Calculated properties

[PET-MAD-S 1.6 (machine-learned potential)] In2AsSb in P-4m2, no. 115: cell volume = 252.5 Å³, number of formula units Z = 2
[DFT (r2SCAN)] Al3Fe2Mn in Cmmm, no. 65: cell volume = 157.6 Å³, number of formula units Z = 2
[DFT (r2SCAN)] GaMgLi4 in P6/mmm, no. 191: cell volume (Z = 1) = 102.7 Å³
[MACE-MPA-0+D3(BJ) (machine-learned potential)] BiSbTe2 in P3m1, no. 156: cell volume (Z = 3) = 392.6 Å³
[DFT (r2SCAN)] PaBaKO4 in I4mm, no. 107: cell volume (14 atoms) = 262.2 Å³
[LAK] C54 TiSi2: cell volume = 337.9 Å³, number of formula units Z = 8, volume per atom = 14.08 Å³
[r2SCAN+rVV10] TlF in P-421m, no. 113: cell volume = 162.8 Å³, number of formula units Z = 4, volume per atom = 20.35 Å³
[rev-vdW-DF2] Lu2CAt2 in P-3m1, no. 164: cell volume = 132.5 Å³, number of formula units Z = 1, volume per atom = 26.50 Å³
[PBE+D4+U] Cd3S2Se in I-4m2, no. 119: cell volume (12 atoms) = 315.3 Å³
[MACE-MPA-0 (machine-learned potential)] ScTaO4 in I-4m2: cell volume = 162.2 Å³, number of atoms in the cell = 12, volume per atom = 13.51 Å³
[DFT (r2SCAN)] VHfAlO6 in Pna21, no. 33: cell volume (Z = 4) = 352.1 Å³
[DFT-PBE] WC-type MoC: cell volume = 20.78 Å³, number of atoms in the cell = 2, volume per atom = 10.39 Å³
[hybrid DFT (HSE06)] AgCu2Sr3As3 in R32, no. 155: cell volume (hexagonal axes, Z = 3) = 639.2 Å³, volume per atom = 23.67 Å³
[DFT (r2SCAN)] YSrON in Pbcm, no. 57: cell volume = 297.8 Å³, number of formula units Z = 4, volume per atom = 18.61 Å³
[PET-MAD-S 1.6 (machine-learned potential)] Zn4P2ClI in R-3m, no. 166: cell volume (hexagonal axes, 24 atoms) = 469.2 Å³
[OFR2] AlGaPt2Sr in I-4m2, no. 119: cell volume = 196.1 Å³, number of formula units Z = 2, volume per atom = 19.61 Å³